Computed values

With r2SCAN+rVV10 shifted to the HSE06 gap, we obtain for C4H9NO3 (P2_12_12_1, no. 19) a refractive index at 589 nm (along a) of 1.65, a refractive index at 589 nm (along b) of 1.55 and a refractive index at 589 nm (along c) of 1.61. Calculations on Al on Sn's site in SrSnF6 (Fm-3m) (in the growth that favours it most) with r2SCAN with HSE06 band edges (remark: further charges may be stable) yield a formation energy with Fermi level at valence band top (charge +1) of 1.28 eV and a formation energy with Fermi level at valence band top (charge -1) of 4.82 eV. With r2SCAN+rVV10, we obtain for Rb2CaEuSb2 (P-4m2, no. 115) (at 300 K) a lattice thermal conductivity of 1.0 W/(m K), an isotopically pure lattice thermal conductivity of 1.0 W/(m K), a lattice thermal conductivity in 100 nm grains of 0.75 W/(m K), a lattice thermal diffusivity of 1.1 mm²/s, an isochoric heat capacity of 0.98 MJ/(m³ K) and a heat capacity weighted anharmonic linewidth percent of frequency of 3.2. Calculations on Ag2MgSnS4 (I-4, no. 82) (at 300 K) with DFT (r2SCAN) yield a lattice thermal conductivity of 0.74 W/(m K), an isotopically pure lattice thermal conductivity of 0.74 W/(m K), a lattice thermal conductivity in 100 nm grains of 0.58 W/(m K), a lattice thermal diffusivity of 0.46 mm²/s, an isochoric heat capacity of 1.59 MJ/(m³ K) and a heat capacity weighted anharmonic linewidth percent of frequency of 4.9. Calculations on Na4TmSc3Se8 (R-3m, no. 166) with r2SCAN shifted to the HSE06 gap (remark: 4f levels left out) yield a computed onset above band gap of 0.71 eV, an onset of direct absorption at 10 per μm of 3.15 eV, a direct absorption at 589 nm of 0.00 per μm and an efficiency of an ideal solar cell 0.5 μm thick by direct absorption of 6.3 %. Calculations on Ca3MoO6 (P21/c) with DFT (r2SCAN) yield a static permittivity of 29.1. With r2SCAN+rVV10, we obtain for C14H12BrClOS (P1, no. 1) a nearest neighbours (C–H) of 1.08 Å, a nearest neighbours (C–C) of 1.38 Å, a nearest neighbours (O–S) of 1.49 Å, a nearest neighbours (C–Cl) of 1.74 Å and a nearest neighbours (C–Br) of 1.95 Å. Calculations on HgZnSeTe (P3m1) with SevenNet-0 (machine-learned potential) yield a shear modulus (Hill average) of 11.53 GPa, a Young's modulus (Hill average) of 31.65 GPa, an elastic constant C11 of 54.47 GPa, an elastic constant C12 of 34.34 GPa, an elastic constant C13 of 31.27 GPa and an elastic constant C33 of 70.44 GPa. With DFT (r2SCAN), we obtain for Al2B3N5 (R3m) a lowest optical phonon at the zone centre (negative if imaginary) of 152.2 cm⁻¹, a mean lattice thermal conductivity at 300 K of 73.92 W/(m K), a lattice thermal conductivity across the c axis at 300 K of 89.11 W/(m K) and a mean lattice thermal conductivity at 300 K with a single isotope of each element of 76.76 W/(m K). Calculations on TiW3 (Fm-3m, no. 225) with PBEsol + spin-orbit coupling yield a highest phonon energy of 38 meV. With r2SCAN+U, we obtain for Cu3As4O6F6 (I23, no. 197) a mean spins with what they induce (Cu) of 1 μB. Calculations on v_In in delafossite copper indium oxide with r2SCAN with HSE06 band edges (remark: further charges may be stable) yield a zero phonon line (electron capture at charge -2) of 0.39 eV. Calculations on BaSrPtO3 (C2/m, no. 12) with DFT (r2SCAN) yield a mean electron mass of 0.43 electron masses. With DFT (r2SCAN), we obtain for Y4Ni2Zn3 (P2/m, no. 10) a colour CIELAB (L*) of 78, a colour CIELAB (a*) of 1, a colour CIELAB (b*) of 3 and a colour CIELAB (C*) of 3. With hybrid DFT (HSE06), we obtain for NaSnH (Ama2, no. 40) a lowest optical phonon at the zone centre (negative if imaginary) of 25.03 cm⁻¹. With hybrid DFT (HSE06), we obtain for Sc(HPO4)(H2PO4)·H2O (P2_1/c, no. 14) a computed band gap of 6.99 eV.